| formula | space group | theory | result |
|---|---|---|---|
| BiTi4N2S | P-6m2, no. 187 | r2SCAN meta-GGA | d_NN(Ti–N) 2.11 Å; d_NN(Ti–S) 2.53 Å; d_NN(Bi–Ti) 2.97 Å |
| Cu2NiF6 | C2/m, no. 12 | r2SCAN+U | d_NN(Cu–F) 1.89 Å; d_NN(Ni–F) 1.99 Å |
| Y7PtBr12 | R-3, no. 148 | r2SCAN+rVV10 | d_NN(Y–Pt) 2.68 Å; d_NN(Y–Br) 2.86 Å |
| Ca2CuN2 | I4/mmm, no. 139 | r2SCAN meta-GGA | d_NN(Cu–N) 1.79 Å; d_NN(Ca–N) 2.43 Å |
| Sr2InGa4Al3 | P-4m2, no. 115 | r2SCAN meta-GGA | d_NN(Ga–Al) 2.54 Å; d_NN(In–Ga) 2.74 Å; d_NN(Sr–Al) 3.42 Å |
| ordered Ta0.5Nb0.5 | Pm-3m, no. 221 | r2SCAN meta-GGA | d_NN(Ta–Nb) 2.86 Å |
| PbO | P2_12_12_1, no. 19 | r2SCAN meta-GGA | d_NN(Pb–O) 2.22 Å |
| Na2LiBiMg2O6 | C2/m, no. 12 | r2SCAN meta-GGA | d_NN(Bi–O) 2.11 Å; d_NN(Mg–O) 2.11 Å; d_NN(Li–O) 2.30 Å; d_NN(Na–O) 2.32 Å |
| KTiPSe5 | C2/m, no. 12 | r2SCAN+rVV10 | d_NN(P–Se) 2.15 Å; d_NN(Ti–Se) 2.43 Å; d_NN(K–Se) 3.28 Å |
| Cs2Po | Fm-3m, no. 225 | r2SCAN+rVV10 | d_NN(Cs–Po) 3.91 Å |
| VCuZnAl | P4mm, no. 99 | r2SCAN meta-GGA | d_NN(Cu–Al) 2.56 Å; d_NN(Cu–Zn) 2.57 Å; distance between nearest vanadium atoms 2.71 Å |
| C16H8Cl2N6NiO4 | P-1, no. 2 | r2SCAN+rVV10 | d_NN(H–Cl) 2.39 Å |